Task: estimate the r²SCAN+rVV10 shifted to the HSE06 gap result for Hg2TcBr8 [C2/m, monoclinic].
Answer: calculated offset of the absorption onset above the band gap 0.08 eV, photon energy at which the direct absorption coefficient reaches 10 μm⁻¹ 2.51 eV, direct absorption coefficient at 589 nm 0.00 per μm and ideal solar cell efficiency for a 0.5 μm thick absorber with direct absorption only 17.5 %

Q: What does r²SCAN shifted to the HSE06 gap give for KScS4 [P4/nbm, tetragonal]?
A: The calculated offset of the absorption onset above the band gap is 1.26 eV, the photon energy at which the direct absorption coefficient reaches 10 μm⁻¹ is 2.97 eV, the direct absorption coefficient at 589 nm is 0.00 per μm and the ideal solar cell efficiency for a 0.5 μm thick absorber with direct absorption only is 3.4 %.

Q: What does r²SCAN+rVV10 shifted to the HSE06 gap give for ScSeCl [Pmmn]?
A: The calculated offset of the absorption onset above the band gap is 0.51 eV, the photon energy at which the direct absorption coefficient reaches 10 μm⁻¹ is 3.32 eV, the direct absorption coefficient at 589 nm is 0.00 per μm and the ideal solar cell efficiency for a 0.5 μm thick absorber with direct absorption only is 6.3 %.

Task: estimate the r²SCAN shifted to the HSE06 gap result for NaCuCdS2 [P3m1, trigonal].
Answer: calculated offset of the absorption onset above the band gap 0.01 eV, photon energy at which the direct absorption coefficient reaches 10 μm⁻¹ 3.87 eV, direct absorption coefficient at 589 nm 2.6 per μm and ideal solar cell efficiency for a 0.5 μm thick absorber with direct absorption only 30.4 %

Q: What does r²SCAN shifted to the HSE06 gap give for Ti2ON2 [P1, triclinic]?
A: The calculated offset of the absorption onset above the band gap is 0.51 eV, the photon energy at which the direct absorption coefficient reaches 10 μm⁻¹ is 3.00 eV, the direct absorption coefficient at 589 nm is 0.061 per μm and the ideal solar cell efficiency for a 0.5 μm thick absorber with direct absorption only is 11.4 %.

Q: What does r²SCAN+U+rVV10 shifted to the HSE06 gap give for TlAgFe2Br8 [C2/m, monoclinic]?
A: The calculated offset of the absorption onset above the band gap is 0.07 eV, the photon energy at which the direct absorption coefficient reaches 10 μm⁻¹ is 2.48 eV, the direct absorption coefficient at 589 nm is 0.00 per μm and the ideal solar cell efficiency for a 0.5 μm thick absorber with direct absorption only is 15.2 %.

Task: estimate the r²SCAN+rVV10 shifted to the HSE06 gap result for Cs2SnTe4 [Pnma, orthorhombic].
Answer: calculated offset of the absorption onset above the band gap 0.06 eV, photon energy at which the direct absorption coefficient reaches 10 μm⁻¹ 1.69 eV, direct absorption coefficient at 589 nm 28 per μm and ideal solar cell efficiency for a 0.5 μm thick absorber with direct absorption only 30.8 %

Q: What does r²SCAN shifted to the HSE06 gap give for Ag3NbO4 [Pmn2_1, orthorhombic]?
A: The calculated offset of the absorption onset above the band gap is 0.86 eV, the photon energy at which the direct absorption coefficient reaches 10 μm⁻¹ is 3.92 eV, the direct absorption coefficient at 589 nm is 0.00 per μm and the ideal solar cell efficiency for a 0.5 μm thick absorber with direct absorption only is 3.1 %.